Simulation summary

Q: What does DFT (r2SCAN) give for a random alloy of LuNb0.1Ta0.9O4 (space group C2/c)?
A: The enthalpy of mixing is 0.1 meV atom⁻¹, the interaction parameter Ω is 0.006 eV per shared site, the theoretical density is 9.61 g/cm³ and the relative volume of mixing ΔV_mix/V_Vegard is 0.0 %.

When PbC2O4 (P-1) is measured, the formation enthalpy is -851.4 kJ/mol (298 K).
Q: What does r2SCAN+rVV10 give for lead(II) oxalate (PbC2O4) (space group C2/c, monoclinic)?
A: The ΔHf is -1.34 eV atom⁻¹.

Task: estimate the DFT (r2SCAN) result for KAl3Si3O10(OH)2 (space group Cc, monoclinic).
Answer: Vzz(K) 0.30 ×10²¹ V/m², potassium electric field gradient (EFG) asymmetry parameter 0.57, absolute value of the nuclear quadrupole coupling constant of potassium 0.439 MHz and highest K NQR frequency 0.231 MHz

Q: What does r2SCAN with HSE06's shift give for glassy Ga7Te75Se18 (at.%) (remark: a learned potential made the glass)?
A: The refractive index at a wavelength of 1550 nm is 4.429.

Q: What does DFT (r2SCAN) give for In4Sn3 (space group R-3m)?
A: The Fermi-level DOS projected onto In 5s orbitals (per eV per In atom) is 0.094, the Fermi-level DOS projected onto In 5p orbitals (per eV per In atom) is 0.37, the Fermi-level DOS projected onto Sn 5s orbitals (per eV per Sn atom) is 0.055 and the Fermi-level DOS projected onto Sn 5p orbitals (per eV per Sn atom) is 0.49.

Q: What does DFT (r2SCAN) give for Ta4WRu intermetallic (space group P4/mmm, tetragonal)?
A: The average volume per atom is 16.8 Å³ per atom.

Q: What does DFT (r2SCAN) give for Mg2Cu4Au3 intermetallic (space group C2/m, monoclinic)?
A: The electron occupation of the 3d subshell per copper atom is 9.8, the mean energy of the filled copper 3d states measured from the Fermi level is -2.76 eV, the electron occupation of the 5d subshell per gold atom is 9.8 and the mean energy of the filled gold 5d states measured from the Fermi level is -5.14 eV.

Q: What does DFT (r2SCAN) give for the (001) face of CaYAu2Ga4 intermetallic (space group Amm2, orthorhombic) (top layer Au, then 2 Ga and Ca and, on the other side, top layer Au, then 2 Ga and Y)?
A: The surface energy γ̄ (mean of top and bottom surfaces) is 0.97 J m-2 and the half the trace of the mean surface stress tensor (tensile positive) is 1.0 N/m.

Task: estimate the r2SCAN with HSE06 band edges result for a Zr atom occupying a Pr lattice site (Zr_{Pr}) in Pr2(HPO3)3·H2O (space group P21/c, monoclinic) (Wyckoff 4e, x = 0.09, y = 0.21, z = 0.46, equilibrated with the competing phases the compound would decompose into).
Answer: defect formation energy E^f for a mid-gap Fermi level 1.12 eV

Task: estimate the DFT (PBEsol) result for BaNiSn3 (space group I4mm) (+2% biaxial strain in the (001) plane).
Answer: softest optical mode frequency at q = 0 (negative if unstable) 75.47 1/cm

Task: estimate the HSE03 result for the (100) face of hafnium tantalum niobium germanide (Hf2TaNbGe2) (space group Immm, orthorhombic) (film thickness 7.6 Å) (remark: doubtful: it includes the strain energy of another functional's geometry).
Answer: surface energy σ 2.52 J m-2

Task: estimate the hybrid DFT (HSE06) result for Eu2H3I (space group P-3m1, trigonal).
Answer: theoretical smallest direct gap 1.76 eV

Q: What does r2SCAN+rVV10 give for the neutral S vacancy (V_{S}) in 1T-zirconium disulphide (in the sulfur-rich limit)?
A: The unrelaxed defect formation energy is 4.35 eV and the change in net magnetic moment is 0.0 μ_B.

Q: What does hybrid DFT (HSE06) give for As in place of Ge at the interface of PdGe(001) on Ge(111) (1.2×10¹⁴ per cm²) (remark: an idealized interface; the same calculation in r2SCAN failed its lab check)?
A: The electron barrier height is 0.57 eV and the φB,p is 0.18 eV.

Task: estimate the DFT (r2SCAN) result for V6SnSi (space group Pm-3).
Answer: shear modulus 72 GPa and elastic modulus (E) 191 GPa

Task: estimate the DFT (r2SCAN) result for Au2PtAl intermetallic (space group P4mm, tetragonal).
Answer: L* 84, a* value 6, b* value 11 and C* (CIELAB color) 13